formula  space group  method  result
monoclinic AgCr2S4  P2/m  r²SCAN  distance between the nearest chromium and sulfur atoms 2.38 angstrom; distance between the nearest silver and sulfur atoms 2.57 angstrom
hexagonal KHgAs  P6_3/mmc  r2SCAN+rVV10  αs (opaque sample) 67 %; luminous transmittance of a 10 nm thick film 50 %; spectral width of the hyperbolic regime 0.00 eV; absorptive part ε2 of the interband dielectric function averaged from 800 to 2500 nm 8.0